| Crystal | Space group | Functional | Remark | Ratio of maximum to minimum directional lattice thermal conductivity at 300 K from the Boltzmann transport equation with r2SCAN+U | Lattice thermal conductivity along the least conductive direction at 300 K (BTE, r2SCAN+U) [W/m-K] | Mean phonon thermal conductivity κph at 300 K calculated using r2SCAN with a Hubbard U correction [W/m-K] |
|---|---|---|---|---|---|---|
| LiCrP2O7 | C2 | Boltzmann equation in r2SCAN+U | without scattering by spins | 1.64 | 2.58 | 3.27 |